BaMg2GaSi (I4mm) by r²SCAN -> energy below which phonons contribute half of the electrical resistivity at 77 K 12 meV
YCu8In3 (R3m) by r²SCAN -> energy below which phonons contribute half of the electrical resistivity at 77 K 11 meV
Ta3CoAl2C (Fd-3m) by r²SCAN -> energy below which phonons contribute half of the electrical resistivity at 77 K 15 meV
Ti6O (P-31m) by r²SCAN -> energy below which phonons contribute half of the electrical resistivity at 77 K 18 meV
YRh4Ge6 (I-42m) by r²SCAN -> energy below which phonons contribute half of the electrical resistivity at 77 K 9.7 meV
CuAu-type NaBi by PBEsol with spin–orbit coupling -> energy below which phonons contribute half of the electrical resistivity at 77 K 6.5 meV
NiPtSi2 (P21/m) by r²SCAN -> energy below which phonons contribute half of the electrical resistivity at 77 K 14 meV